Calculated properties

At the r2SCAN+rVV10 level, CsCeCl5 (C2/c) shows a mean Bader charge on cesium atoms of 0.89 e, a mean Bader charge on cerium atoms of 2.19 e and a mean Bader charge on chlorine atoms of -0.62 e.
According to r2SCAN, Pb2In2Si2O9 (Pna2_1) has a m_e* along a of 0.62 m₀, an electron effective mass m_e* along the b direction of 0.97 m₀ and an electron effective mass along c of 1.3 m₀.